When orthorhombic Ba₂SnS₄ (Ama2) is calculated with r2SCAN+rVV10, the CBM effective mass is 0.77 m₀.

When rhombohedral Ra₂AsBr (R3̄m) is calculated with r2SCAN+rVV10, the CBM effective mass is 0.46 m₀.

When tetragonal LaSi₂NbO₈ (I4̄m2) is calculated with TM (remark: doubtful), the CBM effective mass is 6.12 m₀.

When Na4BeAlSi4O12Cl (I-4) is calculated with r2SCAN, the CBM effective mass is 0.52 m₀.

We ran r2SCAN+rVV10 on monoclinic K₃Pr₂TbSe₆ (C2/m) and found that its CBM effective mass is 0.53 m₀.

When trigonal KLiTcBr₆ (P3̄1c) is calculated with r2SCAN+rVV10, the CBM effective mass is 9.90 m₀.

We ran r2SCAN+rVV10 on tetragonal XeF₂ (xenon(II) fluoride) (I4/mmm) (uniaxial strain ε = +0.75% along [001]) and found that its CBM effective mass is 1.61 m₀.

We ran r2SCAN on wurtzite-derived Zn₂PN₃ and found that its CBM effective mass is 0.33 m₀.

We ran r2SCAN+rVV10 on C6H10Cl2N2O (P-1) and found that its CBM effective mass is 4.00 m₀.

When monoclinic C₅H₁₀N₂O₅ (C2/c) is calculated with vdW-DF2, the CBM effective mass is 6.29 m₀.

We ran r2SCAN on tetragonal OsGa₃ (P4₂/mnm) and found that its CBM effective mass is 0.75 m₀.

When orthorhombic BaSrCdAsP (Cmc2₁) is calculated with r2SCAN+rVV10, the CBM effective mass is 0.24 m₀.

We ran PBEsol+U on AuBi3O6 (P2/m) and found that its CBM effective mass is 1.57 m₀.

We ran LDA on SrGe2I6 (C2/m) (-1% biaxial strain in the (001) plane) and found that its CBM effective mass is 0.41 m₀.

When CdI2-type silicon(IV) sulfide (under +2.25% shear between [0001] and [112̄0]) is calculated with HSE06+D3 (remark: doubtful), the CBM effective mass is 0.38 m₀.

We ran r2SCAN on tetragonal Rb₂ZnCl₂Br₂ (I4/mmm) and found that its CBM effective mass is 0.49 m₀.

When CaF2 (Fm-3m) is calculated with r2SCAN, the CBM effective mass is 0.56 m₀.

When tetragonal Rb₄AuBrCl₂ (I4/mmm) is calculated with r2SCAN+rVV10, the CBM effective mass is 0.89 m₀.

We ran r2SCAN on hexagonal La₂ScAlO₆ (P6̄m2) and found that its CBM effective mass is 0.59 m₀.

We ran PBEsol on RbMg4As3 (P4/mmm) and found that its CBM effective mass is 0.36 m₀.

When trigonal SrSnWO₆ (P3̄1c) is calculated with r2SCAN, the CBM effective mass is 0.86 m₀.

We ran r2SCAN on monoclinic Sr₂AgPuO₆ (C2/m) and found that its CBM effective mass is 6.80 m₀.

We ran r2SCAN+rVV10 on orthorhombic ordered K₁.₅Na₀.₅Se (Ibam) and found that its CBM effective mass is 0.30 m₀.

We ran HSEsol on tetragonal Ga₂SiTe (I4̄2d) (remark: doubtful) and found that its CBM effective mass is 0.34 m₀.